Simulation summary

r²SCAN gives HfMgSc6 [P4/mmm, tetragonal] (remark: metallic, and in good metals electrons carry most of the heat) a Pugh's ratio B/G of 1.81, a longitudinal sound velocity of 4.96 km/s, a shear sound velocity of 2.80 km/s, an average sound speed v_avg of 3.11 km/s, a Debye temperature θD of 320 K and a minimum lattice thermal conductivity κ_min of 0.70 W/mK.
r²SCAN+rVV10 predicts that Tl2AgTaS4 [P21/c] has a stiffness coefficient c44 of 10.4 GPa, a stiffness coefficient c55 of 10.9 GPa, a stiffness coefficient c66 of 11.6 GPa, a stiffness coefficient c15 of 4.7 GPa, a stiffness coefficient c25 of -0.3 GPa and a stiffness coefficient c35 of -4.0 GPa.
r²SCAN predicts that AuPt7 [Fm-3m, cubic] has a V/N of 16 Å³ per atom.
r²SCAN predicts that Ba2O6SrW [I4/m, tetragonal] has a 5p orbital population per Ba atom (occupied states) of 5.9, a VBM-referenced center of mass of the occupied Ba 5p partial DOS of -10.76 eV, a 5d orbital population per W atom (occupied states) of 3.0, a VBM-referenced center of mass of the occupied W 5d partial DOS of -3.68 eV, a 2p orbital population per O atom (occupied states) of 5.1 and a VBM-referenced center of mass of the occupied O 2p partial DOS of -1.65 eV.
GGA-PBEsol gives C3Mo2Ti2 [C2/m, monoclinic] (+0.75% (001) biaxial strain) a calculated band gap of 0.0 eV.
r²SCAN+rVV10 predicts that ordered SnSe0.75S0.25 [P2/c, monoclinic] has a mean atoms-in-molecules (AIM) charge on Sn of 0.95 e, a mean atoms-in-molecules (AIM) charge on Se of -0.91 e and a mean atoms-in-molecules (AIM) charge on S of -1.04 e.
r²SCAN gives MgZr3N [Pmmm] (-2.4% uniaxial strain along [100]) a V/N of 19 Å³ per atom.
r²SCAN+U gives Ca2MnO6W [P2_1/c, monoclinic] (600 K) a median mean free path of heat carriers of 11 nm, a v_median of heat-carrying phonons of 3.0 km/s and a median phonon scattering time for heat-carrying modes of 2.9 ps.
r²SCAN+rVV10 gives C12H20CoN6O8S2 [C2/m, monoclinic] a V/N of 10 Å³ per atom.
r²SCAN gives Al2La4PdPt [Pmm2, orthorhombic] a calculated band gap of 0.0 eV.
HISS gives AuPt2Sc3 [P4/mmm, tetragonal] (remark: doubtful: the average over energy may be far from the value at the Fermi level itself, and can even change the other way) a density of states within about 0.4 eV of the Fermi energy of 0.407 states/eV per atom.
r²SCAN + SOC predicts that Ru2Y [Fd-3m, cubic] has an orbital contribution to the Ru magnetic moment with spins oriented along the a axis of 0.021 μ_B.
r²SCAN+rVV10 predicts that Ca2IZn2 [P6_3/mmc, hexagonal] has a real permittivity ε′ at 633 nm of 0.85 and an imaginary permittivity ε″ at 633 nm of 6.2.
r²SCAN+rVV10 gives Ag2BaScSe4 [I222, orthorhombic] a principal EFG component Vzz at the Sc site of 1.56 ×10²¹ V/m², a ηQ(Sc) of 0.42, a magnitude of the Sc quadrupole coupling constant of 8.30 MHz, a highest ν_NQR(Sc) of 1.75 MHz, a principal EFG component Vzz at the Se site of 25.2 ×10²¹ V/m² and a ηQ(Se) of 0.14.
r²SCAN+D3(BJ) gives AuPS2 [Pm] (+2% biaxial strain in the (100) plane, other dimensions held) a lowest optical phonon frequency at Γ (imaginary shown as negative) of 105.0 cm⁻¹.
r²SCAN predicts that AuMn3N [Pm-3m, cubic] has a CIELAB lightness L* of 73, a redness (a*) of 3, a b* value of 3 and a CIELAB chroma of 4.
SCAN+rVV10 gives the (110) surface plane of CrGaRuV [F-43m, cubic] (d_slab = 4.2 Å) (remark: doubtful: it includes the strain energy of another functional's geometry) a specific surface energy of 2.4 J m⁻².
r²SCAN gives GeNi3Si2Ti3 [P-62m, hexagonal] an incompressibility of 179 GPa.
LDA gives MoO6Ra2Y [Fm-3m, cubic] (remark: doubtful: it includes the strain energy of another functional's geometry) a ΔHf of -3.2 eV atom⁻¹.
r²SCAN+U predicts that AsCoO6Pt [P-31c, trigonal] has a 4p orbital population per As atom (occupied states) of 1.1, a DOS-weighted average of E − EF over occupied As 4p states of -6.34 eV, a 2p orbital population per O atom (occupied states) of 4.9 and a DOS-weighted average of E − EF over occupied O 2p states of -3.79 eV.
r²SCAN predicts that FeNi2Rh [I4/mmm, tetragonal] has a reflectance at a wavelength of 450 nm of 68 %, a reflectance at a wavelength of 550 nm of 66 %, a reflectance at a wavelength of 633 nm of 66 % and a reflectance at a wavelength of 650 nm of 66 %.
HSE gives C6F12Te2 [P2_1/c, monoclinic] a calculated smallest direct band-gap energy Eg,dir of 3.02 eV.
r²SCAN gives AlN2Ti4Zn [P-6m2, hexagonal] an incompressibility of 162 GPa.
SevenNet-0 (machine-learned potential) predicts that Cu2Fe5Pd [Imm2] (remark: without LO-TO splitting) has a highest phonon wavenumber at q = 0 (without LO–TO splitting) of 307 cm⁻¹.
r²SCAN+rVV10 predicts that As4K7Nb [Pmn2_1, orthorhombic] has a shear modulus of 6.7 GPa, a Young's modulus E of 18.2 GPa, a Poisson's ratio of 0.35, a density ρ of 2.91 g/cc, an incompressibility K of 19.2 GPa and a universal anisotropy factor AU of 6.7.
PET-OMATPES (a learned potential that was trained on r²SCAN), at its own relaxed structure and not DFT's predicts that L12 LuPt3 [Pm-3m, cubic] has a ΔHf of -1.2 eV atom⁻¹.
r²SCAN + SOC gives CsHMnO10P3 [C2, monoclinic] a μ_orb of Mn (spins ∥ [0.21 0 1]) of -0.029 μ_B.
r²SCAN gives Ag5Au [Cmmm, orthorhombic] an Ag 4d partial density of states at the Fermi level per eV per Ag atom of 0.038 and an Au 5d partial density of states at the Fermi level per eV per Au atom of 0.059.
r²SCAN predicts that AlB2-type B2Zr has a r2SCAN square-wire resistivity ρ (w = 8 nm, T = 300 K, any SOC correction included) of 29.1 uOhm cm, a Drude relaxation time at 300 K (r2SCAN, with any spin-orbit correction) of 46.1 fs, a ρph(77 K) from Ziman's formula (r2SCAN, with any SOC correction) of 0.25 uOhm cm, a Drude plasma energy at the r2SCAN level, with any correction for the spin-orbit interaction of 4.54 eV, a r2SCAN phonon-limited temperature coefficient of resistivity α at 300 K with any correction for spin-orbit coupling of 0.518 % per K and a maximum-to-minimum directional resistivity ratio of 1.23.
r²SCAN + SOC predicts that CaF6LiTl [P4_2nm, tetragonal] has a r2SCAN band gap with spin-orbit coupling of 4.27 eV.
r²SCAN+rVV10 gives an iron(110) coating on rock salt-type titanium nitride (110) an interfacial work of separation of 3.73 J m⁻², a work of adhesion (lesser of the work of separation and twice the metal surface energy) of 3.73 J m⁻², a contact angle (CA) of 72 deg and an interface distance d_int of 1.96 Å.
HSE gives a silicon–tantalum defect pair (Si_Hf–Ta_Hf) in monoclinic HfO2 [P2_1/c, monoclinic] a pair binding energy (energy cost of separating the pair) for Fermi level at the host's own trapped hole's level of 0.11 eV, a pair binding energy (energy cost of separating the pair) for EF = Ev + Eg/2 of 0.38 eV and a pair binding energy (energy cost of separating the pair) for neutral defects of 0.27 eV.